DFT results

At the DFT-PBEsol level, tetragonal AlPt₈ [#139] (uniaxial strain ε = -3% along [001]) shows an average volume per atom of 14.8 Å³/atom. According to r2SCAN+U, rhombohedral LiO₆RuTiZn [#146] has an average volume per atom of 10.1 Å³/atom.